Simulation summary

OsSbSe (space group P21/c), electrons in the conduction band by HSE06 + spin-orbit coupling => maximum power factor per unit relaxation time (PF/τ) at 300 K 29 ×10¹⁰ W/(m K² s), maximum power factor per unit relaxation time (PF/τ) at 600 K 44 ×10¹⁰ W/(m K² s), maximum power factor per unit relaxation time (PF/τ) at 900 K 50 ×10¹⁰ W/(m K² s)
S3SeZn4 (space group R3m), hole transport by r2SCAN + spin-orbit coupling => maximum power factor per unit relaxation time (PF/τ) at 300 K 3.7 ×10¹⁰ W/(m K² s), maximum power factor per unit relaxation time (PF/τ) at 600 K 10 ×10¹⁰ W/(m K² s), maximum power factor per unit relaxation time (PF/τ) at 900 K 19 ×10¹⁰ W/(m K² s)
SrSc2O4 (strontium scandate) (space group Fd-3m), hole transport by HSE06 + spin-orbit coupling => maximum power factor per unit relaxation time (PF/τ) at 300 K 36 ×10¹⁰ W/(m K² s), maximum power factor per unit relaxation time (PF/τ) at 600 K 56 ×10¹⁰ W/(m K² s), maximum power factor per unit relaxation time (PF/τ) at 900 K 58 ×10¹⁰ W/(m K² s)
PdBr2 (palladium bromide) (space group C2/c), electrons in the conduction band by HSE06 + spin-orbit coupling => max. power factor/τ (Seebeck magnitude ≥ 100 μV/K, T = 300 K) 10 ×10¹⁰ W/(m K² s)
HfS4Ti (space group P2/m), electrons in the conduction band by r2SCAN + spin-orbit coupling (remark: The undoped crystal's own electrons and holes change the coefficient by 10 μV/K or more up to 10¹⁹ per cm³ at 600 K and up to 10²⁰ at 900 K, and the second set's often at heavier doping and lower temperature too. Those values, of which some even have their sign reversed, hang on the gap, and on giving electrons and holes the same relaxation time. r2SCAN usually makes a gap too narrow. HSE06 gives these bands a gap of 1.08 eV) => max. power factor/τ (Seebeck magnitude ≥ 100 μV/K, T = 300 K) 19 ×10¹⁰ W/(m K² s)
Ca2RhTaO6 (space group P21/c), holes by HSE06 + spin-orbit coupling => maximum power factor per unit relaxation time (PF/τ) at 300 K 16 ×10¹⁰ W/(m K² s), maximum power factor per unit relaxation time (PF/τ) at 600 K 27 ×10¹⁰ W/(m K² s), maximum power factor per unit relaxation time (PF/τ) at 900 K 31 ×10¹⁰ W/(m K² s)
Ag2GaInTe4 (space group I-4), hole transport by r2SCAN + spin-orbit coupling (remark: The undoped crystal's own electrons and holes change the coefficient by 10 μV/K or more up to 10¹⁸ per cm³ at 600 K and up to 10¹⁹ at 900 K, and the second set's often at heavier doping and lower temperature too. Those values hang on the gap, and on giving electrons and holes the same relaxation time. r2SCAN usually makes a gap too narrow. HSE06 gives these bands a gap of 0.93 eV) => maximum power factor per unit relaxation time (PF/τ) at 300 K 5.3 ×10¹⁰ W/(m K² s), maximum power factor per unit relaxation time (PF/τ) at 600 K 17 ×10¹⁰ W/(m K² s), maximum power factor per unit relaxation time (PF/τ) at 900 K 31 ×10¹⁰ W/(m K² s)
BiSc(BO3)2 (space group R-3), electrons by HSE06 + spin-orbit coupling => maximum power factor per unit relaxation time (PF/τ) at 300 K 15 ×10¹⁰ W/(m K² s), maximum power factor per unit relaxation time (PF/τ) at 600 K 27 ×10¹⁰ W/(m K² s), maximum power factor per unit relaxation time (PF/τ) at 900 K 28 ×10¹⁰ W/(m K² s)
Ag2S (silver sulphide) (space group Cmcm), electrons in the conduction band by r2SCAN + spin-orbit coupling => max. power factor/τ (Seebeck magnitude ≥ 100 μV/K, T = 300 K) 3.9 ×10¹⁰ W/(m K² s), max. power factor/τ (Seebeck magnitude ≥ 100 μV/K, T = 600 K) 17 ×10¹⁰ W/(m K² s)
CuHfS4Y (space group Imma), electrons in the conduction band by r2SCAN + spin-orbit coupling (remark: The undoped crystal's own electrons and holes change the coefficient by 10 μV/K or more up to 10¹⁹ per cm³ at 600 K and up to 10¹⁹ at 900 K, and the second set's often at heavier doping and lower temperature too. Those values hang on the gap, and on giving electrons and holes the same relaxation time. r2SCAN usually makes a gap too narrow. HSE06 gives these bands a gap of 0.99 eV) => max. power factor/τ (Seebeck magnitude ≥ 100 μV/K, T = 300 K) 1.8 ×10¹⁰ W/(m K² s), max. power factor/τ (Seebeck magnitude ≥ 100 μV/K, T = 600 K) 5.3 ×10¹⁰ W/(m K² s), max. power factor/τ (Seebeck magnitude ≥ 100 μV/K, T = 900 K) 16 ×10¹⁰ W/(m K² s)
C (carbon) (space group Fd-3m), hole transport by r2SCAN + spin-orbit coupling => maximum power factor per unit relaxation time (PF/τ) at 300 K 13 ×10¹⁰ W/(m K² s), maximum power factor per unit relaxation time (PF/τ) at 600 K 37 ×10¹⁰ W/(m K² s), maximum power factor per unit relaxation time (PF/τ) at 900 K 66 ×10¹⁰ W/(m K² s)
Ba2O5W (space group Pnma), electrons in the conduction band by HSE06 + spin-orbit coupling => maximum power factor per unit relaxation time (PF/τ) at 300 K 17 ×10¹⁰ W/(m K² s), maximum power factor per unit relaxation time (PF/τ) at 600 K 25 ×10¹⁰ W/(m K² s), maximum power factor per unit relaxation time (PF/τ) at 900 K 28 ×10¹⁰ W/(m K² s)
ZrMo2O8 (zirconium molybdate) (space group Pmn21), hole transport by r2SCAN + spin-orbit coupling => maximum power factor per unit relaxation time (PF/τ) at 300 K 12 ×10¹⁰ W/(m K² s), maximum power factor per unit relaxation time (PF/τ) at 600 K 14 ×10¹⁰ W/(m K² s), maximum power factor per unit relaxation time (PF/τ) at 900 K 14 ×10¹⁰ W/(m K² s)
Al4Ba3O9 (space group P-1), hole transport by r2SCAN + spin-orbit coupling (remark: The holes are so heavy that they may hop rather than move in bands, which the calculation assumes) => maximum power factor per unit relaxation time (PF/τ) at 300 K 3.4 ×10¹⁰ W/(m K² s)
rock-salt PbSe (space group Fm-3m), electrons by HSE06 + spin-orbit coupling => max. power factor/τ (Seebeck magnitude ≥ 100 μV/K, T = 300 K) 3.6 ×10¹⁰ W/(m K² s), max. power factor/τ (Seebeck magnitude ≥ 100 μV/K, T = 600 K) 14 ×10¹⁰ W/(m K² s), max. power factor/τ (Seebeck magnitude ≥ 100 μV/K, T = 900 K) 39 ×10¹⁰ W/(m K² s)
MoO2Br2 (molybdenum dibromide dioxide) (space group Cc), electrons in the conduction band by HSE06 + spin-orbit coupling => maximum power factor per unit relaxation time (PF/τ) at 300 K 8.3 ×10¹⁰ W/(m K² s), maximum power factor per unit relaxation time (PF/τ) at 600 K 23 ×10¹⁰ W/(m K² s), maximum power factor per unit relaxation time (PF/τ) at 900 K 42 ×10¹⁰ W/(m K² s)